Simulation summary

[r2SCAN] cubic Li4BaAl6O12 (I-43m): cell volume (46 atoms) = 617.3 Å³, volume per atom = 13.42 Å³
[r2SCAN] monoclinic SnSbF5 (Cc): cell volume (28 atoms) = 475.7 Å³
[r2SCAN] Al(N3)3 (R32): cell volume (hexagonal axes) = 419.7 Å³, number of atoms in the cell = 30
[PBEsol] tetragonal ScPd5Sb (P4/mmm): cell volume = 117.2 Å³, number of atoms in the cell = 7
[r2SCAN] cubic LiNbPtZn (F-43m): cell volume = 232.5 Å³, number of formula units Z = 4, volume per atom = 14.53 Å³
[GFN1-xTB (tight binding)] A15 niobium metal: cell volume (8 atoms) = 160.5 Å³
[HSE06] cubic Co3InC (Pm-3m) (remark: doubtful: the cells may be in different spin or electronic states, so their differences needn't come from the stated change): cell volume = 53.44 Å³, number of atoms in the cell = 5, volume per atom = 10.69 Å³
[HSE06] monoclinic CsVTe2 (C2/c): cell volume = 682.2 Å³, number of formula units Z = 4
[PET-OMat-S (machine-learned potential)] tetragonal VPd (P4/nmm): cell volume (Z = 2) = 57.54 Å³
[MACE-MPA-0 (machine-learned potential)] monoclinic Li2CdSnTe3Se (Cm): cell volume = 509.9 Å³, number of atoms in the cell = 16, volume per atom = 31.87 Å³
[PBEsol] AlGa2SbO7 (Cm): cell volume (22 atoms) = 261.9 Å³, volume per atom = 11.90 Å³
[SevenNet-l3i5 (machine-learned potential)] rhombohedral Mg4NiCu2 (R-3m): cell volume (hexagonal axes) = 359.4 Å³, number of formula units Z = 3
[optB86b-vdW] rhombohedral TlInF6 (R-3): cell volume (hexagonal axes) = 358.6 Å³, number of atoms in the cell = 24
[r2SCAN] orthorhombic Ni5ZrO4(BO3)2 (Pmc2_1): cell volume = 352.8 Å³, number of atoms in the cell = 36
[PBEsol] tetragonal CoSiGe (P4/nmm): cell volume (Z = 2) = 81.05 Å³
[SevenNet-0+D3(BJ) (machine-learned potential)] alpha-carbon monoxide: cell volume (8 atoms) = 190.5 Å³